Computed values

According to BEEF-vdW, on RPBE's structures, the (001) surface of MgZr4N5 [I4/m] has an adsorption energy of O by BEEF-vdW of -0.73 eV.